First-principles data

MACE-MPA-0 (a learned potential that was trained on PBE), at its own relaxed structure and not DFT's gives 1T-TiS₂ [P3̄m1] a cell volume of 62.55 Å³ and a number of atoms in the cell of 3.

r²SCAN+rVV10 gives NiCuZnAl [F-43m] a unit cell volume (Z = 4) of 192.2 Å³ and a volume per atom of 12.01 Å³.

r²SCAN predicts that Sr₃Al₂Ge₂ [C2/m] has a unit cell volume (14 atoms) of 403.1 Å³ and a volume per atom of 28.79 Å³.

SevenNet-0 (machine-learned potential) gives Na₂TiWO₆ [P4/mmm] a unit cell volume (Z = 1) of 120.2 Å³.

rVV10 predicts that CClN [I4mm] has a cell volume V of 135.0 Å³ and a number of formula units Z of 2.

PBE+D3 predicts that TiCoSn [F4̄3m] has a conventional cell volume of 203.8 Å³ and a number of formula units Z of 4.

r²SCAN+U predicts that BaCuFeF₆ [P2₁/c] has a unit cell volume of 518.0 Å³ and a number of atoms in the cell of 36.

PBEsol predicts that CaPdRuSi₂ [I4̄m2] has a unit-cell volume of 165.9 Å³ and a number of formula units Z of 2.

PBEsol+U predicts that Rb3TaO8 [I-42m] has a cell volume (24 atoms) of 394.4 Å³.

PBEsol predicts that Ca₂SnN₂ [C2/m] has a unit cell volume of 327.8 Å³, a number of atoms in the cell of 20 and a volume per atom of 16.39 Å³.

r²SCAN predicts that Hf₂TlSi₂Sb₂ [I4/mmm] has a unit cell volume of 324.5 Å³, a number of atoms in the cell of 14 and a volume per atom of 23.18 Å³.

PBE predicts that CsTa₃Se₆ [P3̄1m] has a unit cell volume (Z = 1) of 300.1 Å³.